Calculated properties

We ran a calculation of effective masses (r2SCAN on HSE06's structure, without spin-orbit coupling) on NaLi₂AuS₂ (Ibam) and found that its average hole effective mass (r2SCAN) is 0.80 m₀, its electron density-of-states effective mass is 0.96 m₀, its minimum directional electron effective mass is 0.52 m₀, its electron effective mass in the heaviest direction is 0.82 m₀, its splitting between the lowest and next conduction bands at the conduction band minimum is 0.41 eV and its m*_DOS,h is 1.71 m₀.
When zinc-blende ZnSe is calculated with a calculation of effective masses (r2SCAN on HSE06's structure, without spin-orbit coupling), the average hole effective mass (r2SCAN) is 0.67 m₀, the electron density-of-states effective mass is 0.13 m₀, the minimum directional electron effective mass is 0.13 m₀, the electron effective mass in the heaviest direction is 0.13 m₀, the splitting between the lowest and next conduction bands at the conduction band minimum is 4.54 eV and the m*_DOS,h is 2.01 m₀. In experiments on ZnSe (F-43m), the hole mass is 0.6 m_e (density-of-states) and the electron mass is 0.14 m_e (298 K).
When Ba2TaSbO6 (R3) is calculated with a calculation of effective masses (r2SCAN on HSE06's structure, without spin-orbit coupling), the average hole effective mass (r2SCAN) is 0.91 m₀, the electron density-of-states effective mass is 1.24 m₀, the minimum directional electron effective mass is 0.98 m₀, the electron effective mass in the heaviest direction is 1.55 m₀, the splitting between the lowest and next conduction bands at the conduction band minimum is 0.33 eV and the m*_DOS,h is 0.91 m₀.